DFT results

[the RPA on formation and cohesion (on r2SCAN's orbitals)] BiSb3S6 [P21/m]: RPA cohesive energy = 3.03 eV atom⁻¹, ΔEf^RPA = -0.319 eV atom⁻¹
[the RPA on formation and cohesion (on r2SCAN's orbitals)] SiB2CS2 [P3m1]: RPA cohesive energy = 5.16 eV atom⁻¹, ΔEf^RPA = -0.46 eV atom⁻¹